{"formula": "Ba₂LaCu₂NbO₈", "sg": "I4/mcm", "xc": "r2SCAN meta-GGA", "m_e* [m0]": 0.97}
{"formula": "CsP₁₅", "sg": "P-1", "xc": "r²SCAN+rVV10", "m_e* [m0]": 1.20}
{"formula": "Ca3MoO6", "sg": "R3", "xc": "r2SCAN meta-GGA", "remark": "doubtful", "m_e* [m0]": 2.62}
{"formula": "36H-SiC", "case": "(0001) plane strained biaxially by -2.25%", "xc": "GFN1-xTB (tight binding)", "m_e* [m0]": 0.75, "measured": "unstrained SiC (alpha, wurtzite, P63mc): electron mass 0.6 m_e (300 K)"}
{"formula": "Rb₂K₂Au₄Se₃S", "sg": "Imm2", "xc": "DFT-LDA", "m_e* [m0]": 0.39}
{"formula": "BaYSe₂F", "sg": "P4/mmm", "xc": "GGA-PBEsol", "m_e* [m0]": 0.30}
{"formula": "TlFeSe₂", "sg": "C2/m", "xc": "r²SCAN+rVV10", "m_e* [m0]": 2.60}
{"formula": "LaCuPI", "sg": "R-3m", "xc": "r²SCAN+rVV10", "m_e* [m0]": 0.83}